Simulation summary

Task: estimate the r²SCAN with spin–orbit coupling result for ScLiS₂ in R3̄m.
Answer: thermopower of the undoped material at 900 K assuming DOS-proportional scattering -404 uV/K

Task: estimate the DFT-r2SCAN result for corundum-type Nb₂Mg₄O₉.
Answer: √⟨u_c²⟩ of Mg at 298 K 0.079 Å, rms vibrational amplitude of magnesium in a direction perpendicular to c at 298 K 0.071 Å, √⟨u_c²⟩ of Nb at 298 K 0.055 Å, rms vibrational amplitude of niobium in a direction perpendicular to c at 298 K 0.062 Å, √⟨u_c²⟩ of O at 298 K 0.077 Å and rms vibrational amplitude of oxygen in a direction perpendicular to c at 298 K 0.071 Å

Task: estimate the DFT-r2SCAN result for NiLa₂Ge₃ in P6/mmm.
Answer: closest Ni–Ge contact distance 2.32 Å and closest La–Ge contact distance 3.23 Å

Q: What does DFT-HSE06 give for Np₂RhRb₂S₆ in C2/m?
A: The calculated smallest direct gap is 1.11 eV.

Q: What does HISS give for the (110) surface of CrNb₃ in Fm3̄m (4.5 Å film)?
A: The calculated E_gap is 0.00 eV.

Q: What does DFT-r2SCAN give for LaCuSnS3 in Cmcm?
A: The b-axis hole effective mass is 0.78 mₑ, the mh* (∥ a) is 0.95 mₑ and the mh* along c is 3.1 mₑ.

Task: estimate the r²SCAN+D3(BJ) result for GaAlAs2 in P3m1 (+1.5% biaxial strain in the (0001) plane).
Answer: mean atomic volume 23.1 Å³/atom

Task: estimate the r²SCAN+rVV10 result for IrCrTe₄ in C2/m.
Answer: calculated band gap energy Eg of the free-standing monolayer 0.00 eV